First-principles data

GGA-PBEsol run on Al1 Cu4, (110) slab, roughly 12 Å in thickness, corresponding to a {210} face of the cubic parent finished: lattice parameter a = 3.600 Å, b-axis length = 8.107 Å, mean nearest-neighbour (NN) spacing = 2.490 Å, out-of-plane distance between the outermost atoms = 11.04 Å
r²SCAN run on orthorhombic B6 Li1 Si1 (space group Cmce, #64) finished: heat of formation = -0.23 eV/atom